| Compound | Space group | Method | Result |
|---|---|---|---|
| AcPuN2I | No. 11 | HSE06 | calculated Eg (direct) 1.87 eV |
| ScGaO3 | No. 12 | HSE06 | calculated Eg (direct) 5.33 eV |
| Rb2LiNpS4 | P2/m | HSE06 | calculated Eg (direct) 1.66 eV |
| LiScI4 | No. 12 | HSE06 | calculated Eg (direct) 2.56 eV; calculated E_gap with SO coupling 2.20 eV; calculated direct gap Eg,dir with spin-orbit coupling included 2.20 eV |
| LiBaYBr6 | P-31c | HSE06 | calculated Eg (direct) 5.63 eV; calculated E_gap with SO coupling 5.45 eV; calculated direct gap Eg,dir with spin-orbit coupling included 5.57 eV |
| MnPdO4 | C2/m | HSE06 | calculated Eg (direct) 2.86 eV |
| PbYbF6 | C2/m | HSE06 | calculated Eg (direct) 2.41 eV |
| CdAlSbTe | No. 160 | HSEsol | calculated Eg (direct) 1.81 eV; calculated E_gap with SO coupling 1.54 eV; calculated density 5.20 g/cc; decomposition energy (negative if stable) 15 meV/atom |